First-principles data

When Sn<sub>2</sub>Ge<sub>2</sub>STe<sub>3</sub> (R3m) is calculated with SevenNet-0 (machine-learned potential), the cell volume V (hexagonal axes, 24 atoms) is 703.6 Å³.

When CsCuScS<sub>3</sub> (Cmcm) is calculated with r²SCAN+rVV10, the cell volume V (Z = 4) is 571.0 Å³.